| Formula | Symmetry | Method | Result |
|---|---|---|---|
| lanthanum oxytelluride | P-3m1 | DFT-r2SCAN | volume of the conventional unit cell (5 atoms) 113.2 Å³; volume per atom 22.64 Å³ |
| Ba2GeTe2S2 | P21/m | r2SCAN+rVV10 | volume of the conventional unit cell 445.6 Å³; number of atoms in the cell 14 |
| CsPaSe3 | Pnma | r2SCAN+rVV10 | volume of the conventional unit cell 686.4 Å³; number of formula units Z 4 |
| Pt4Ni5PdCu2 | I4mm | MACE-MPA-0 (machine-learned potential) | volume of the conventional unit cell 315.9 Å³; number of atoms in the cell 24 |
| HfPdZnSi2 | I-4m2 | PET-OMat-S (machine-learned potential) | volume of the conventional unit cell 155.9 Å³; number of formula units Z 2 |
| GeVTe6 | C2/m | r2SCAN+rVV10 | volume of the conventional unit cell 939.8 Å³; number of formula units Z 4 |
| InAl3GaBP6 | Cm | DFT-PBEsol | volume of the conventional unit cell 469.4 Å³; number of atoms in the cell 24; volume per atom 19.56 Å³ |
| HfWN | P31m | DFT-PBEsol | volume of the conventional unit cell (9 atoms) 119.3 Å³ |